crystal  space group  functional  remark  result
KAu2P  I-42d  HSE06  doubtful  cell volume (16 atoms) 507.7 Å³
orthorhombic strontium molybdenum trioxide  -  OFR2  -  cell volume V 248.8 Å³; number of formula units Z 4; volume per atom 12.44 Å³
CuSr2O2Br2  I4/mmm  r2SCAN+U+rVV10  -  unit-cell volume 271.5 Å³; number of formula units Z 2
RuZrPo  F-43m  r2SCAN  -  cell volume V 264.8 Å³; number of formula units Z 4
Au3Pd4Ta2  C2/m  MS-B86bl  -  cell volume (18 atoms) 283.8 Å³; volume per atom 15.77 Å³
La2VCo16  R3m  PBE  -  unit cell volume (hexagonal axes) 750.7 Å³; number of formula units Z 3
tetragonal neodymium orthovanadate  -  rVV10  -  unit cell volume 357.4 Å³; number of formula units Z 4; volume per atom 14.89 Å³
Fe2Mn  Fmmm  MEAM (force field)  -  volume of the unit cell (Z = 4) 142.7 Å³
delafossite silver aluminium oxide  R-3m  SOGGA11  -  conventional cell volume (hexagonal axes) 134.7 Å³; number of formula units Z 3
AcAl11GeO17N2  Cmc21  r2SCAN  -  conventional cell volume (128 atoms) 1204 Å³
PtK2P2  Cmcm  r2SCAN  -  cell volume 528.8 Å³; number of atoms in the cell 20
Re2WC2  P6_3/mmc  r2SCAN  -  volume of the unit cell 110.8 Å³; number of formula units Z 2